alpha-lead(II) oxide | r²SCAN+rVV10 | field gradient Vzz (Pb) -25.2 ×10²¹ V/m² | field gradient's asymmetry (Pb) 0.00 | field gradient Vzz (O) -0.18 ×10²¹ V/m² | field gradient's asymmetry (O) 0.00 | quadrupole coupling size (O) 0.112 MHz | highest NQR line (O) 0.033 MHz
ordered SrTe0.5S0.5 (P63/mmc) | r²SCAN+rVV10 | field gradient Vzz (S) -1.15 ×10²¹ V/m² | field gradient's asymmetry (S) 0.00 | quadrupole coupling size (S) 1.93 MHz | highest NQR line (S) 0.964 MHz
NpNi4Hg (F-43m) | DFT (r2SCAN) | field gradient Vzz (Ni) -4.45 ×10²¹ V/m² | field gradient's asymmetry (Ni) 0.00 | quadrupole coupling size (Ni) 17.4 MHz | highest NQR line (Ni) 8.72 MHz
TlTaS4 (C2/c) | r²SCAN+rVV10 | field gradient Vzz (Tl) -8.86 ×10²¹ V/m² | field gradient's asymmetry (Tl) 0.01 | field gradient Vzz (Ta) -21.9 ×10²¹ V/m² | field gradient's asymmetry (Ta) 0.79 | quadrupole coupling size (Ta) 1682 MHz | highest NQR line (Ta) 336 MHz
Na2CuScF7 (Pnma) | r²SCAN+U | field gradient Vzz (Cu) 24.2 ×10²¹ V/m² | field gradient's asymmetry (Cu) 0.79 | quadrupole coupling size (Cu) 129 MHz | highest NQR line (Cu) 70.6 MHz | field gradient Vzz (Sc) 3.17 ×10²¹ V/m² | field gradient's asymmetry (Sc) 0.62
ScV6Sn6 (P6/mmm) | DFT (r2SCAN) | field gradient Vzz (Sc) -1.20 ×10²¹ V/m² | field gradient's asymmetry (Sc) 0.00 | quadrupole coupling size (Sc) 6.41 MHz | highest NQR line (Sc) 1.37 MHz | field gradient Vzz (V) -6.47 ×10²¹ V/m² | field gradient's asymmetry (V) 0.89
yttrium monosilicide (Cmcm) | DFT (r2SCAN) | field gradient Vzz (Si) -3.20 ×10²¹ V/m² | field gradient's asymmetry (Si) 0.68
Hf4AlAsN2 (P-6m2) | DFT (r2SCAN) | field gradient Vzz (Al) -4.82 ×10²¹ V/m² | field gradient's asymmetry (Al) 0.00 | quadrupole coupling size (Al) 17.1 MHz | highest NQR line (Al) 5.13 MHz | field gradient Vzz (As) 2.21 ×10²¹ V/m² | field gradient's asymmetry (As) 0.00
Pb2ZnTeO6 (C2/m) | DFT (r2SCAN) | field gradient Vzz (Pb) -5.16 ×10²¹ V/m² | field gradient's asymmetry (Pb) 0.29 | field gradient Vzz (Zn) -1.17 ×10²¹ V/m² | field gradient's asymmetry (Zn) 0.49 | quadrupole coupling size (Zn) 3.46 MHz | highest NQR line (Zn) 0.995 MHz
Sc6AlBi2 (P-62m) | DFT (r2SCAN) | field gradient Vzz (Al) -2.54 ×10²¹ V/m² | field gradient's asymmetry (Al) 0.00 | quadrupole coupling size (Al) 9.01 MHz | highest NQR line (Al) 2.70 MHz | field gradient Vzz (Bi) 6.10 ×10²¹ V/m² | field gradient's asymmetry (Bi) 0.00
Ti4Ru5Ga (P4/mmm) | DFT (r2SCAN) | field gradient Vzz (Ga) -3.33 ×10²¹ V/m² | field gradient's asymmetry (Ga) 0.00 | quadrupole coupling size (Ga) 13.8 MHz | highest NQR line (Ga) 6.89 MHz
CaLa2MgIr (P4/mmm) | DFT (r2SCAN) | field gradient Vzz (Ca) -1.25 ×10²¹ V/m² | field gradient's asymmetry (Ca) 0.00 | quadrupole coupling size (Ca) 1.24 MHz | highest NQR line (Ca) 0.265 MHz
Rb3HPo (Pm-3m) | r²SCAN+rVV10 | field gradient Vzz (Rb) -3.17 ×10²¹ V/m² | field gradient's asymmetry (Rb) 0.00 | quadrupole coupling size (Rb) 10.2 MHz | highest NQR line (Rb) 5.12 MHz | field gradient Vzz (H) 0.00 ×10²¹ V/m² | field gradient Vzz (Po) 0.00 ×10²¹ V/m²
Ca4AlSn3 (I4/mcm) | DFT (r2SCAN) | field gradient Vzz (Ca) 0.87 ×10²¹ V/m² | field gradient's asymmetry (Ca) 0.25 | quadrupole coupling size (Ca) 0.861 MHz | highest NQR line (Ca) 0.183 MHz | field gradient Vzz (Al) 0.06 ×10²¹ V/m² | field gradient's asymmetry (Al) 0.00
Sc2CoPt3Si4 (P-4m2) | DFT (r2SCAN) | field gradient Vzz (Sc) 1.87 ×10²¹ V/m² | field gradient's asymmetry (Sc) 0.15 | quadrupole coupling size (Sc) 9.93 MHz | highest NQR line (Sc) 2.12 MHz | field gradient Vzz (Co) -4.40 ×10²¹ V/m² | field gradient's asymmetry (Co) 0.04
Zr2WSi2 (P4/mbm) | DFT (r2SCAN) | field gradient Vzz (Zr) -4.63 ×10²¹ V/m² | field gradient's asymmetry (Zr) 0.79 | quadrupole coupling size (Zr) 19.7 MHz | highest NQR line (Zr) 5.39 MHz | field gradient Vzz (W) 12.5 ×10²¹ V/m² | field gradient's asymmetry (W) 0.00